Simulation summary

trigonal GaAl4BN6 in P3, No. 143, neutral B monovacancy (V_B), 72-atom simulation cell | DFT-LDA | total spin magnetic moment of the cell: 2.999 μB | highest spin moment of any atom: 0.427 μB
hexagonal KMnCO3F in P-6c2, No. 188, neutral K monovacancy (V_K), 42-atom simulation cell | r2SCAN+rVV10 (remark: not the ground state) | total spin magnetic moment of the cell: 29 μB | highest spin moment of any atom: 4.212 μB
rhombohedral potassium scandium thallium iodide K2ScTlI6 in R3, No. 146, Se substitutional on I (Se_I) (site 2 of 2), 1-in-24 replacement | r2SCAN+D3(BJ)-ATM | total spin magnetic moment of the cell: 1 μB | highest spin moment of any atom: 0.481 μB
rhombohedral vanadium molybdenum fluoride VMoF6 in R-3, No. 148, neutral vanadium monovacancy (v_V), 32-atom simulation cell | PBEsol+U | total spin magnetic moment of the cell: 15 μB | highest spin moment of any atom: 2.441 μB